barium strontium sulfide (Ba2SrS3) in Immm, No. 71 by SOGGA11 -> lowest Γ-point phonon frequency excluding acoustic modes (imaginary reported as negative) 55.22 cm^-1
tetragonal BaTiO3(100) with a cubic Fe(100) overlayer by r2SCAN+rVV10 -> shortest interatomic distance across the interface 1.90 angstrom, interfacial dipole shift -1.14 eV